First-principles data

At the PBE level, rock-salt ZrC (space group Fm-3m) shows an incompressibility of 223 GPa. Measurements on ZrC (Fm-3m) find a bulk modulus of 223.1 GPa (rock salt, single crystal, from stiffness constants). At the SevenNet-l3i5 (machine-learned potential) level, TaMoGe2Si2 (space group C2/m) shows an incompressibility of 197 GPa. At the PBE level, Eu2 Mo1 N4 Nb1 (space group Pmma) shows an incompressibility of 210 GPa. According to PBEsol, C1 N2 Ti2 V1 (space group I4/mmm) has an incompressibility of 303 GPa. According to MACE-MPA-0 (machine-learned potential), RhNiTi2 (space group P4/mmm) has an incompressibility of 153 GPa. According to r2SCAN+rVV10, ZnGaAsTe (space group R3m) has an incompressibility of 61 GPa. According to PET-OMAD-S (machine-learned potential), chalcopyrite Ga2PAs has an incompressibility of 71 GPa. According to r2SCAN+rVV10, SrV2O6 (space group Cmce) (no spin) has an incompressibility of 22 GPa. At the r²SCAN level, cobalt phosphosulphide (space group Pca21) shows an incompressibility of 159 GPa. At the r2SCAN+rVV10 level, N1 O1 Pa1 (space group F-43m) shows an incompressibility of 255 GPa. At the PBEsol level, Al1 In1 P1 Sb1 (space group Pmm2) shows an incompressibility of 60 GPa. At the PBE+SOC level, rubidium germanium triiodide (space group Pm-3m) shows an incompressibility of 18 GPa.